First-principles data

formula; space group; case; theory; conduction band minimum below the vacuum level [eV]
Sr3NF3; Pm-3m; (210) surface, ending in Sr2NF over SrF2, from the bulk band edges; hybrid DFT (HSE06); 0.42
tetragonal ZnGa₂SiAs₄; I4̄2m, #121; (110) facet, ZnSiAs₂ termination above Ga₂As₂, from the bulk band edges; hybrid DFT (HSE06); 3.75
orthorhombic Mg₂GaVN₄; Pmn2₁, #31; (010) facet, Mg₂N₂ termination above GaVN, from the bulk band edges; DFT (r2SCAN); 2.16
triclinic MnInF₃; P1̄, #2; (010) facet, F termination above In, from the bulk band edges; hybrid DFT (HSE06); 2.62